Calculated properties

Crystal & Space group & System & Functional & Remark & Result \\
\hline
Sr₂Cu₃O₅ & No. 71 & -2.25% biaxial (001) strain at constant perpendicular cell length & DFT (r2SCAN) & doubtful & E(ε) − E(0) 13.62 meV/atom \\
VNiSi & Pnma & -3% biaxial strain in the (010) plane, other dimensions held & PET-OMat-S (machine-learned potential) & - & E(ε) − E(0) 33.20 meV/atom; average in-plane normal stress (+ tensile, − compressive) -15.55 GPa \\
NaAlSi & No. 129 & +2% biaxial (001) strain at constant perpendicular cell length & PET-OMat-S (machine-learned potential) & - & E(ε) − E(0) 5.236 meV/atom; average in-plane normal stress (+ tensile, − compressive) 1.935 GPa \\
Hf₅ZrSn₂Ge & No. 38 & +2.4% uniaxial strain parallel to [010] & SevenNet-0 (machine-learned potential) & - & E(ε) − E(0) 2.235 meV/atom; applied uniaxial stress (σ > 0 for tension) 1.433 GPa \\
Rb2CsNbO4 & I-42m & +4.5% shear strain between [001] and [100] & DFT (PBEsol) & - & E(ε) − E(0) 1.919 meV/atom; shear stress 0.560 GPa \\
reidite (ZrSiO₄) & - & under biaxial strain of +2.4% in the (001) plane & PET-OMAD-S+D3(BJ) (machine-learned potential) & - & E(ε) − E(0) 16.41 meV/atom; average in-plane normal stress (+ tensile, − compressive) 11.04 GPa \\
InAl₇N₂P₆ & No. 25 & -1.2% uniaxial strain parallel to [010] & DFT (PBEsol) & - & E(ε) − E(0) 1.128 meV/atom; applied uniaxial stress (σ > 0 for tension) -1.650 GPa \\
AgSb2F12 & P-1 & +1.6% biaxial strain in the (001) plane, other dimensions held & r2SCAN+D3(BJ) & - & E(ε) − E(0) 0.871 meV/atom; average in-plane normal stress (+ tensile, − compressive) 0.652 GPa \\
B₂PSb & No. 160 & under biaxial strain of +3% in the (112̄0) plane & DFT (PBEsol) & - & E(ε) − E(0) 25.03 meV/atom; average in-plane normal stress (+ tensile, − compressive) 8.766 GPa \\
LaFe₄Al₈ & No. 139 & -2.25% biaxial (001) strain at constant perpendicular cell length & SevenNet-l3i5 (machine-learned potential) & - & E(ε) − E(0) 13.83 meV/atom; average in-plane normal stress (+ tensile, − compressive) -6.772 GPa \\
SnSi7 & P-4m2 & -1.2% biaxial strain in the (001) plane & rSCAN & - & E(ε) − E(0) 3.247 meV/atom; average in-plane normal stress (+ tensile, − compressive) -2.032 GPa \\
TaFePtPd & No. 119 & under biaxial strain of +1% in the (001) plane & PET-OMat-S (machine-learned potential) & - & E(ε) − E(0) 2.095 meV/atom; average in-plane normal stress (+ tensile, − compressive) 2.272 GPa \\
In3Al2P4Sb & R3m & +4.5% biaxial strain in the (0001) plane & GFN1-xTB (tight binding) & - & E(ε) − E(0) 34.62 meV/atom; average in-plane normal stress (+ tensile, − compressive) 4.668 GPa \\
Cu & Fm-3m & +2% uniaxial strain along [110], other dimensions held & PET-OMat-S (machine-learned potential) & - & E(ε) − E(0) 3.134 meV/atom; applied uniaxial stress (σ > 0 for tension) 4.079 GPa \\
CsRb₂BiF₆ & No. 146 & +1% biaxial (0001) strain at constant perpendicular cell length & DFT (PBEsol) & - & E(ε) − E(0) 0.990 meV/atom; average in-plane normal stress (+ tensile, − compressive) 0.659 GPa \\
rutile HfO₂ & - & +2% biaxial (001) strain at constant perpendicular cell length & DFT (PBEsol) & - & E(ε) − E(0) 13.50 meV/atom; average in-plane normal stress (+ tensile, − compressive) 8.758 GPa \\
BaSe₂S & No. 113 & -3% uniaxial deformation along [100], cell otherwise fixed & DFT (r2SCAN) & - & E(ε) − E(0) 4.439 meV/atom; applied uniaxial stress (σ > 0 for tension) -1.749 GPa \\
zinc-blende HgSe & No. 216 & under biaxial strain of -2% in the (111) plane & DFT (PBEsol) & - & E(ε) − E(0) 6.104 meV/atom; average in-plane normal stress (+ tensile, − compressive) -1.660 GPa \\
MgZnTe2 & I-42d & -1% biaxial strain in the (110) plane & PET-OMAD-S (machine-learned potential) & - & E(ε) − E(0) 1.245 meV/atom; average in-plane normal stress (+ tensile, − compressive) -0.671 GPa \\
wurtzite CdSe & No. 186 & under biaxial strain of -1% in the (101̄0) plane & DFT (PBEsol) & - & E(ε) − E(0) 1.310 meV/atom; average in-plane normal stress (+ tensile, − compressive) -0.681 GPa \\
Li₅NBr₂ & No. 71 & shear strain of +2.25% between the [010] and [100] directions & PET-OMat-S (machine-learned potential) & - & E(ε) − E(0) 0.581 meV/atom; shear stress 0.483 GPa \\
ZnCdHg₃S₂Te₃ & No. 6 & +1% biaxial (001) strain at constant perpendicular cell length & MACE-MPA-0 (machine-learned potential) & - & E(ε) − E(0) 1.733 meV/atom; average in-plane normal stress (+ tensile, − compressive) 0.866 GPa \\
LaSc5O9 & Cm & -0.8% uniaxial strain along [010] & SevenNet-l3i5 (machine-learned potential) & - & E(ε) − E(0) 0.465 meV/atom; applied uniaxial stress (σ > 0 for tension) -1.532 GPa \\
Al2BP3 & P3m1 & +1% uniaxial strain along [0001] & DFT (r2SCAN) & - & E(ε) − E(0) 1.206 meV/atom; applied uniaxial stress (σ > 0 for tension) 2.236 GPa \\